crystal & space group & theory & result \\
\hline
Pr2O2Se & P-3m1 & DFT-r2SCAN & r2SCAN-BTE phonon thermal conductivity at 300 K, maximised over all directions 14.80 W/mK \\
Bi2MgS4 & R-3m & r²SCAN+rVV10 & effective mass of electrons 0.30 m0 \\
monoclinic Cu1 La6 Se5 & #12 & r²SCAN+rVV10 & principal EFG component Vzz at the Cu site 0.65 ×10²¹ V/m²; Cu quadrupolar asymmetry parameter ηQ 0.97; Cu NQCC (absolute value) 3.43 MHz; highest zero-field quadrupole resonance frequency of the Cu nuclei 1.97 MHz \\
orthorhombic Be1 Nb1 Si1 & #71 & DFT-r2SCAN & formation enthalpy -0.37 eV/atom \\